* 3R-WS2 (space group R3m): r2SCAN+rVV10 C_V at 50 K 9.6 J/(mol K), C_V at 100 K 26.4 J/(mol K), C_V at 200 K 52.2 J/(mol K), C_V at 298 K 63.0 J/(mol K), C_V at 600 K 71.7 J/(mol K), C_V at 1000 K 73.5 J/(mol K); vs experiment: WS2 (C7, P63/mmc): heat capacity = 63.5 J/(mol K) (298.15 K)
* TmSeO3F (space group P21/c, monoclinic): r²SCAN C_V at 50 K 23.4 J/(mol K), C_V at 100 K 56.4 J/(mol K), C_V at 200 K 96.6 J/(mol K), C_V at 298 K 117.0 J/(mol K), C_V at 600 K 139.2 J/(mol K), C_V at 1000 K 145.8 J/(mol K)
* Cd2TeS (space group P-4m2): r2SCAN+rVV10 C_V at 50 K 44.0 J/(mol K), C_V at 100 K 71.6 J/(mol K), C_V at 200 K 90.4 J/(mol K), C_V at 298 K 95.2 J/(mol K), C_V at 600 K 98.8 J/(mol K), C_V at 1000 K 99.2 J/(mol K)
* MgEu2Si2O7 (space group P-421m, tetragonal): r²SCAN C_V at 50 K 46 J/(mol K), C_V at 100 K 98 J/(mol K), C_V at 200 K 168 J/(mol K), C_V at 298 K 211 J/(mol K), C_V at 600 K 266 J/(mol K), C_V at 1000 K 287 J/(mol K)
* PuSrO4 (space group C2/m, monoclinic): r²SCAN C_V at 50 K 20.4 J/(mol K), C_V at 100 K 52.8 J/(mol K), C_V at 200 K 99.0 J/(mol K), C_V at 298 K 120.6 J/(mol K), C_V at 600 K 141.0 J/(mol K), C_V at 1000 K 146.4 J/(mol K)
* Sc2CaO4 (space group Fd-3m, cubic): r²SCAN C_V at 50 K 10.5 J/(mol K), C_V at 100 K 44.8 J/(mol K), C_V at 200 K 105.7 J/(mol K), C_V at 298 K 135.8 J/(mol K), C_V at 600 K 163.1 J/(mol K), C_V at 1000 K 170.1 J/(mol K)
* Al2SbO6 (space group P42/mnm, tetragonal): r²SCAN C_V at 50 K 9.9 J/(mol K), C_V at 100 K 44.1 J/(mol K), C_V at 200 K 115.2 J/(mol K), C_V at 298 K 158.4 J/(mol K), C_V at 600 K 203.4 J/(mol K), C_V at 1000 K 216.9 J/(mol K)
* Ir7Ta (space group Fm-3m, cubic): r²SCAN C_V at 50 K 62.4 J/(mol K), C_V at 100 K 142.4 J/(mol K), C_V at 200 K 182.4 J/(mol K), C_V at 298 K 192.0 J/(mol K), C_V at 600 K 197.6 J/(mol K), C_V at 1000 K 199.2 J/(mol K)
* K2Na3P3O10 (space group C2/c): r²SCAN C_V at 50 K 72 J/(mol K), C_V at 100 K 167 J/(mol K), C_V at 200 K 265 J/(mol K), C_V at 298 K 319 J/(mol K), C_V at 600 K 396 J/(mol K), C_V at 1000 K 427 J/(mol K)
* V2SnSrO8 (space group C2/c, monoclinic): r²SCAN C_V at 50 K 42 J/(mol K), C_V at 100 K 101 J/(mol K), C_V at 200 K 178 J/(mol K), C_V at 298 K 220 J/(mol K), C_V at 600 K 271 J/(mol K), C_V at 1000 K 288 J/(mol K)
* K2SrCeSe4 (space group P2/m): r2SCAN+rVV10 C_V at 50 K 86.4 J/(mol K), C_V at 100 K 155.2 J/(mol K), C_V at 200 K 186.4 J/(mol K), C_V at 298 K 193.6 J/(mol K), C_V at 600 K 198.4 J/(mol K), C_V at 1000 K 199.2 J/(mol K)
* NbFeBa2O6 (space group Fm-3m, cubic): r2SCAN+U C_V at 50 K 36 J/(mol K), C_V at 100 K 96 J/(mol K), C_V at 200 K 171 J/(mol K), C_V at 298 K 205 J/(mol K), C_V at 600 K 236 J/(mol K), C_V at 1000 K 244 J/(mol K)
* Al2Ga4O9 (space group P-3c1, trigonal): r²SCAN C_V at 50 K 16 J/(mol K), C_V at 100 K 74 J/(mol K), C_V at 200 K 192 J/(mol K), C_V at 298 K 262 J/(mol K), C_V at 600 K 339 J/(mol K), C_V at 1000 K 362 J/(mol K)
* pharmacolite (CaHAsO4·2H2O): r2SCAN+rVV10 C_V at 50 K 31 J/(mol K), C_V at 100 K 81 J/(mol K), C_V at 200 K 143 J/(mol K), C_V at 298 K 182 J/(mol K), C_V at 600 K 240 J/(mol K), C_V at 1000 K 272 J/(mol K)
* SnCsF3 (space group Pnma, orthorhombic): r²SCAN C_V at 50 K 52.0 J/(mol K), C_V at 100 K 82.5 J/(mol K), C_V at 200 K 106.5 J/(mol K), C_V at 298 K 115.0 J/(mol K), C_V at 600 K 122.0 J/(mol K), C_V at 1000 K 123.5 J/(mol K)
* SnAu3P7 (space group P21/m, monoclinic): r²SCAN C_V at 50 K 75 J/(mol K), C_V at 100 K 138 J/(mol K), C_V at 200 K 210 J/(mol K), C_V at 298 K 240 J/(mol K), C_V at 600 K 265 J/(mol K), C_V at 1000 K 271 J/(mol K)
* Sn2NaCl5 (space group Pnnm, orthorhombic): r2SCAN+rVV10 C_V at 50 K 85.6 J/(mol K), C_V at 100 K 146.4 J/(mol K), C_V at 200 K 182.4 J/(mol K), C_V at 298 K 191.2 J/(mol K), C_V at 600 K 197.6 J/(mol K), C_V at 1000 K 199.2 J/(mol K)
* In2Se2S (space group C2/m, monoclinic): r2SCAN+rVV10 C_V at 50 K 47.0 J/(mol K), C_V at 100 K 86.0 J/(mol K), C_V at 200 K 111.5 J/(mol K), C_V at 298 K 118.5 J/(mol K), C_V at 600 K 123.0 J/(mol K), C_V at 1000 K 124.0 J/(mol K)
* InAgSeS (space group Cc, monoclinic): r2SCAN+rVV10 C_V at 50 K 41.6 J/(mol K), C_V at 100 K 67.6 J/(mol K), C_V at 200 K 88.4 J/(mol K), C_V at 298 K 94.0 J/(mol K), C_V at 600 K 98.4 J/(mol K), C_V at 1000 K 99.2 J/(mol K)
* Ba2GeAs2 (space group P21/c, monoclinic): r2SCAN+rVV10 C_V at 50 K 59.5 J/(mol K), C_V at 100 K 96.5 J/(mol K), C_V at 200 K 116.0 J/(mol K), C_V at 298 K 120.5 J/(mol K), C_V at 600 K 123.5 J/(mol K), C_V at 1000 K 124.5 J/(mol K)
* kyawthuite (BiSbO4): r²SCAN C_V at 50 K 21.0 J/(mol K), C_V at 100 K 50.4 J/(mol K), C_V at 200 K 92.4 J/(mol K), C_V at 298 K 114.6 J/(mol K), C_V at 600 K 138.6 J/(mol K), C_V at 1000 K 145.2 J/(mol K)
* FeAlB2O6 (space group R-3, rhombohedral): r2SCAN+U C_V at 50 K 6 J/(mol K), C_V at 100 K 35 J/(mol K), C_V at 200 K 102 J/(mol K), C_V at 298 K 146 J/(mol K), C_V at 600 K 208 J/(mol K), C_V at 1000 K 232 J/(mol K)
* SnInRh3Se2 (space group R-3m, rhombohedral): r²SCAN C_V at 50 K 66.5 J/(mol K), C_V at 100 K 121.1 J/(mol K), C_V at 200 K 156.1 J/(mol K), C_V at 298 K 165.9 J/(mol K), C_V at 600 K 172.2 J/(mol K), C_V at 1000 K 173.6 J/(mol K)
* Magnéli phase V4O7: r2SCAN+U C_V at 50 K 12 J/(mol K), C_V at 100 K 60 J/(mol K), C_V at 200 K 154 J/(mol K), C_V at 298 K 205 J/(mol K), C_V at 600 K 253 J/(mol K), C_V at 1000 K 266 J/(mol K)